Compound	Symmetry	Theory	Result
Sc3PtAg2	P4/mmm	r²SCAN	plasma energy 5.20 eV; square root of the mean-square Fermi velocity 5.49 ×10⁵ m/s; ρ_0λ product 10.5 ×10⁻¹⁶ Ω m²; ω_p,min 4.46 eV; ω_p,max 5.53 eV; resistivity–mean free path product along the best axis 9.49 ×10⁻¹⁶ Ω m²
TiMoAs4	Cm, monoclinic	r²SCAN	plasma energy 0.60 eV; square root of the mean-square Fermi velocity 2.55 ×10⁵ m/s; ρ_0λ product 393 ×10⁻¹⁶ Ω m²; ω_p,min 0.37 eV; ω_p,max 0.78 eV; resistivity–mean free path product along the best axis 272 ×10⁻¹⁶ Ω m²
SrZn2In	Pmma, orthorhombic	r²SCAN	plasma energy 5.58 eV; square root of the mean-square Fermi velocity 8.17 ×10⁵ m/s; ρ_0λ product 13.7 ×10⁻¹⁶ Ω m²; ω_p,min 5.36 eV; ω_p,max 5.77 eV; resistivity–mean free path product along the best axis 13.3 ×10⁻¹⁶ Ω m²
CuIn	P6/mmm, hexagonal	r²SCAN	plasma energy 6.58 eV; square root of the mean-square Fermi velocity 9.83 ×10⁵ m/s; ρ_0λ product 11.6 ×10⁻¹⁶ Ω m²; ω_p,min 6.30 eV; ω_p,max 7.12 eV; resistivity–mean free path product along the best axis 10.3 ×10⁻¹⁶ Ω m²
Hf4AuGaC2	P-6m2	r²SCAN	plasma energy 4.11 eV; square root of the mean-square Fermi velocity 4.23 ×10⁵ m/s; ρ_0λ product 13.7 ×10⁻¹⁶ Ω m²; ω_p,min 2.44 eV; ω_p,max 4.72 eV; resistivity–mean free path product along the best axis 10.5 ×10⁻¹⁶ Ω m²
BaIrBi3	Pmn2_1, orthorhombic	r2SCAN+rVV10	plasma energy 2.80 eV; square root of the mean-square Fermi velocity 4.01 ×10⁵ m/s; ρ_0λ product 28.3 ×10⁻¹⁶ Ω m²; ω_p,min 2.50 eV; ω_p,max 3.15 eV; resistivity–mean free path product along the best axis 22.2 ×10⁻¹⁶ Ω m²
CaAg4In	F-43m	r²SCAN	plasma energy 5.40 eV; square root of the mean-square Fermi velocity 7.12 ×10⁵ m/s; ρ_0λ product 13.1 ×10⁻¹⁶ Ω m²
Ag6TiF12	R-3	r²SCAN	plasma energy 0.54 eV; square root of the mean-square Fermi velocity 0.60 ×10⁵ m/s; ρ_0λ product 107 ×10⁻¹⁶ Ω m²; ω_p,min 0.36 eV; ω_p,max 0.62 eV; resistivity–mean free path product along the best axis 85.1 ×10⁻¹⁶ Ω m²